First-principles data

r2SCAN with spin–orbit coupling gives Ge2As2Te5 (P-3m1) (remark: The undoped crystal's own electrons and holes change the coefficient by 10 μV/K or more up to 10¹⁸ per cm³ at 300 K, up to 10¹⁹ at 600 K and up to 10²⁰ at 900 K, and the second set's often at heavier doping and lower temperature too. Those values hang on the gap, and on giving electrons and holes the same relaxation time. r2SCAN usually makes a gap too narrow. HSE06 gives these bands a gap of 0.37 eV) a undoped Seebeck coefficient (a, 300 K) of -32 μV/K, a undoped Seebeck coefficient (a, 600 K) of -14 μV/K, a undoped Seebeck coefficient (a, 900 K) of -29 μV/K, a undoped Seebeck coefficient (c, 300 K) of 362 μV/K, a undoped Seebeck coefficient (c, 600 K) of 207 μV/K and a undoped Seebeck coefficient (c, 900 K) of 97 μV/K. HSE06 with spin–orbit coupling predicts that Sn2Cd2Sb3P (C2) has a undoped Seebeck coefficient (third, 300 K) of -414 μV/K, a undoped Seebeck coefficient (third, 600 K) of -206 μV/K and a undoped Seebeck coefficient (third, 900 K) of -146 μV/K. HSE06 with spin–orbit coupling predicts that Bi4Se3S3 (Pmc2_1) has a undoped Seebeck coefficient (600 K) of -359 μV/K and a undoped Seebeck coefficient (900 K) of -306 μV/K. r2SCAN with spin–orbit coupling gives Sr2Ca2P2O (I4/mmm) a undoped Seebeck coefficient (900 K) of -384 μV/K. r2SCAN with spin–orbit coupling predicts that Ni4Zr2HfSb4 (I-42m) (remark: The undoped crystal's own electrons and holes change the coefficient by 10 μV/K or more up to 10¹⁸ per cm³ at 600 K and up to 10¹⁹ at 900 K, and the second set's often at heavier doping and lower temperature too. Those values, of which some even have their sign reversed, hang on the gap, and on giving electrons and holes the same relaxation time. HSE06 gives these bands a gap of 0.82 eV) has a undoped Seebeck coefficient (a, 600 K) of 138 μV/K, a undoped Seebeck coefficient (a, 900 K) of -31 μV/K, a undoped Seebeck coefficient (c, 600 K) of -474 μV/K and a undoped Seebeck coefficient (c, 900 K) of -337 μV/K. r2SCAN with spin–orbit coupling gives TeSe5 (C2) (remark: The undoped crystal's own electrons and holes change the coefficient by 10 μV/K or more up to 10¹⁸ per cm³ at 900 K, and the second set's often at heavier doping and lower temperature too. Those values hang on the gap, and on giving electrons and holes the same relaxation time. r2SCAN usually makes a gap too narrow. HSE06 gives these bands a gap of 1.30 eV) a undoped Seebeck coefficient (best conducting, 900 K) of 60 μV/K, a undoped Seebeck coefficient (second, 600 K) of -157 μV/K and a undoped Seebeck coefficient (third, 600 K) of -122 μV/K. r2SCAN with spin–orbit coupling predicts that SrAgAs (P63/mmc) (remark: The undoped crystal's own electrons and holes change the coefficient by 10 μV/K or more up to 10¹⁸ per cm³ at 300 K, up to 10¹⁹ at 600 K and up to 10¹⁹ at 900 K, and the second set's often at heavier doping and lower temperature too. Those values, of which some even have their sign reversed, hang on the gap, and on giving electrons and holes the same relaxation time. r2SCAN usually makes a gap too narrow. HSE06 gives these bands a gap of 0.32 eV) has a undoped Seebeck coefficient (a, 300 K) of -118 μV/K, a undoped Seebeck coefficient (a, 600 K) of -75 μV/K, a undoped Seebeck coefficient (a, 900 K) of -42 μV/K, a undoped Seebeck coefficient (c, 300 K) of -79 μV/K and a undoped Seebeck coefficient (c, 600 K) of -41 μV/K. r2SCAN with spin–orbit coupling gives Cd2TeS (R3m) (remark: The undoped crystal's own electrons and holes change the coefficient by 10 μV/K or more up to 10¹⁹ per cm³ at 600 K and up to 10¹⁹ at 900 K, and the second set's often at heavier doping and lower temperature too. Those values, of which some even have their sign reversed, hang on the gap, and on giving electrons and holes the same relaxation time. r2SCAN usually makes a gap too narrow. HSE06 gives these bands a gap of 0.59 eV) a undoped Seebeck coefficient (a, 300 K) of -56 μV/K, a undoped Seebeck coefficient (a, 600 K) of -30 μV/K, a undoped Seebeck coefficient (a, 900 K) of -23 μV/K, a undoped Seebeck coefficient (c, 300 K) of -449 μV/K, a undoped Seebeck coefficient (c, 600 K) of -294 μV/K and a undoped Seebeck coefficient (c, 900 K) of -247 μV/K. r2SCAN with spin–orbit coupling predicts that InBiS (C2/m) (remark: The undoped crystal's own electrons and holes change the coefficient by 10 μV/K or more up to 10¹⁹ per cm³ at 600 K and up to 10¹⁹ at 900 K, and the second set's often at heavier doping and lower temperature too. Those values hang on the gap, and on giving electrons and holes the same relaxation time. r2SCAN usually makes a gap too narrow. HSE06 gives these bands a gap of 0.41 eV) has a undoped Seebeck coefficient (third, 300 K) of -440 μV/K, a undoped Seebeck coefficient (third, 600 K) of -217 μV/K and a undoped Seebeck coefficient (third, 900 K) of -167 μV/K. hybrid DFT (HSE06) gives NdPdAs (P63/mmc) a undoped Seebeck coefficient (300 K) of -12 μV/K, a undoped Seebeck coefficient (600 K) of -14 μV/K and a undoped Seebeck coefficient (900 K) of -12 μV/K. HSE06 with spin–orbit coupling gives Bi2TeS5 (Cmcm) a undoped Seebeck coefficient (c, 300 K) of -613 μV/K, a undoped Seebeck coefficient (c, 600 K) of -374 μV/K and a undoped Seebeck coefficient (c, 900 K) of -248 μV/K. r2SCAN with spin–orbit coupling gives Ag2Ba3Te4 (C2/m) a undoped Seebeck coefficient (900 K) of -214 μV/K. HSE06 with spin–orbit coupling gives 3R-MoSe2 (R3m) a undoped Seebeck coefficient (900 K) of -114 μV/K. HSE06 with spin–orbit coupling gives Mg2Ca2GeSi (P4mm) a undoped Seebeck coefficient (300 K) of 71 μV/K, a undoped Seebeck coefficient (600 K) of 64 μV/K and a undoped Seebeck coefficient (900 K) of 46 μV/K. HSE06 with spin–orbit coupling gives Ga2CaBa2As4 (C2/m) a undoped Seebeck coefficient (300 K) of -405 μV/K, a undoped Seebeck coefficient (600 K) of -212 μV/K and a undoped Seebeck coefficient (900 K) of -151 μV/K. HSE06 with spin–orbit coupling predicts that Ag2BaGeSeS3 (P1) has a undoped Seebeck coefficient (900 K) of -141 μV/K. r2SCAN with spin–orbit coupling gives Sn2Sb2Te5 (P-3m1) (remark: The undoped crystal's own electrons and holes change the coefficient by 10 μV/K or more up to 10¹⁸ per cm³ at 300 K, up to 10¹⁹ at 600 K and up to 10²⁰ at 900 K, and the second set's often at heavier doping and lower temperature too. Those values hang on the gap, and on giving electrons and holes the same relaxation time. r2SCAN usually makes a gap too narrow. HSE06 gives these bands a gap of 0.15 eV) a undoped Seebeck coefficient (a, 300 K) of 81 μV/K, a undoped Seebeck coefficient (a, 600 K) of 124 μV/K, a undoped Seebeck coefficient (c, 300 K) of 298 μV/K, a undoped Seebeck coefficient (c, 600 K) of 339 μV/K and a undoped Seebeck coefficient (c, 900 K) of 261 μV/K. r2SCAN with spin–orbit coupling gives orthorhombic MoGe2 (remark: The undoped crystal's own electrons and holes change the coefficient by 10 μV/K or more up to 10²¹ per cm³ at 300 K, up to 10²¹ at 600 K and up to 10²¹ at 900 K, and the second set's often at heavier doping and lower temperature too. Those values, of which some even have their sign reversed, hang on the overlap, and on giving electrons and holes the same relaxation time) a undoped Seebeck coefficient (a, 300 K) of -28 μV/K, a undoped Seebeck coefficient (a, 600 K) of -40 μV/K, a undoped Seebeck coefficient (a, 900 K) of -47 μV/K, a undoped Seebeck coefficient (b, 300 K) of 41 μV/K, a undoped Seebeck coefficient (b, 600 K) of 66 μV/K and a undoped Seebeck coefficient (b, 900 K) of 74 μV/K. r2SCAN with spin–orbit coupling gives Ba3AlP3 (Cmce) (remark: The undoped crystal's own electrons and holes change the coefficient by 10 μV/K or more up to 10¹⁸ per cm³ at 900 K, and the second set's often at heavier doping and lower temperature too. Those values hang on the gap, and on giving electrons and holes the same relaxation time. r2SCAN usually makes a gap too narrow. HSE06 gives these bands a gap of 1.31 eV) a undoped Seebeck coefficient (a, 600 K) of -636 μV/K, a undoped Seebeck coefficient (a, 900 K) of -439 μV/K, a undoped Seebeck coefficient (b, 600 K) of 152 μV/K, a undoped Seebeck coefficient (b, 900 K) of -15 μV/K, a undoped Seebeck coefficient (c, 600 K) of -348 μV/K and a undoped Seebeck coefficient (c, 900 K) of -265 μV/K. r2SCAN with spin–orbit coupling predicts that orthorhombic antiperovskite Ca3GeO (Pnma) (remark: The undoped crystal's own electrons and holes change the coefficient by 10 μV/K or more up to 10¹⁸ per cm³ at 600 K and up to 10¹⁹ at 900 K, and the second set's often at heavier doping and lower temperature too. Those values hang on the gap, and on giving electrons and holes the same relaxation time. r2SCAN usually makes a gap too narrow. HSE06 gives these bands a gap of 0.65 eV) has a undoped Seebeck coefficient (a, 900 K) of 24 μV/K. r2SCAN with spin–orbit coupling predicts that SnTl2As2S6 (P-3) (remark: The undoped crystal's own electrons and holes change the coefficient by 10 μV/K or more up to 10¹⁸ per cm³ at 900 K, and the second set's often at heavier doping and lower temperature too. Those values hang on the gap, and on giving electrons and holes the same relaxation time. r2SCAN usually makes a gap too narrow. HSE06 gives these bands a gap of 1.64 eV) has a undoped Seebeck coefficient (a, 900 K) of -436 μV/K and a undoped Seebeck coefficient (c, 900 K) of -60 μV/K. r2SCAN with spin–orbit coupling gives In4Se3 (Pnnm) (remark: The undoped crystal's own electrons and holes change the coefficient by 10 μV/K or more up to 10¹⁸ per cm³ at 600 K and up to 10¹⁹ at 900 K, and the second set's often at heavier doping and lower temperature too. Those values, of which some even have their sign reversed, hang on the gap, and on giving electrons and holes the same relaxation time. r2SCAN usually makes a gap too narrow. HSE06 gives these bands a gap of 0.59 eV) a undoped Seebeck coefficient (c, 300 K) of -577 μV/K, a undoped Seebeck coefficient (c, 600 K) of -311 μV/K and a undoped Seebeck coefficient (c, 900 K) of -238 μV/K. r2SCAN with spin–orbit coupling predicts that tetragonal HgAg2I4 has a undoped Seebeck coefficient (a, 900 K) of -350 μV/K and a undoped Seebeck coefficient (c, 900 K) of -248 μV/K. r2SCAN with spin–orbit coupling gives NbScMg2N4 (P2/m) (remark: The undoped crystal's own electrons and holes change the coefficient by 10 μV/K or more up to 10¹⁸ per cm³ at 600 K and up to 10¹⁹ at 900 K, and the second set's often at heavier doping and lower temperature too. Those values, of which some even have their sign reversed, hang on the gap, and on giving electrons and holes the same relaxation time. r2SCAN usually makes a gap too narrow. HSE06 gives these bands a gap of 1.08 eV) a undoped Seebeck coefficient (third, 300 K) of -33 μV/K, a undoped Seebeck coefficient (third, 600 K) of 235 μV/K and a undoped Seebeck coefficient (third, 900 K) of 261 μV/K.